At the Boltzmann equation in PET-MAD, on a structure that the potential relaxed and DFT didn't level, Lu2CO2N2 (P-3m1) (temperature: 300) shows a mean lattice thermal conductivity at 300 K by the Boltzmann equation in a learned potential of 6.72 W/(m K), a lattice thermal conductivity in its best direction at 300 K by the Boltzmann equation in a learned potential of 7.71 W/(m K), a lattice thermal conductivity in its worst direction at 300 K by the Boltzmann equation in a learned potential of 4.75 W/(m K), a ratio of the best direction's lattice thermal conductivity to the worst's at 300 K by the Boltzmann equation in a learned potential of 1.62, a mean lattice thermal conductivity with one isotope of each element at 300 K by the Boltzmann equation in a learned potential of 6.74 W/(m K) and a mean width of the phonons, as a share of their frequency, at 300 K by the Boltzmann equation in a learned potential of 2.55 %.